Computed values

La₃Sn₄(0 0 1) surface (Cmcm, #63) was studied in DFT-r2SCAN, where its E_vac − E_F equals 3.6 eV.